* BiZnMg6 (space group Amm2, No. 38): r2SCAN Zn 3d projected DOS at the Fermi level (states/eV per Zn atom) 0.006, Bi 6s projected DOS at the Fermi level (states/eV per Bi atom) 0.025, Bi 6p projected DOS at the Fermi level (states/eV per Bi atom) 0.31
* Al6Rh (space group Cmcm, No. 63): r2SCAN Rh 4d projected DOS at the Fermi level (states/eV per Rh atom) 0.36, Al 3p projected DOS at the Fermi level (states/eV per Al atom) 0.20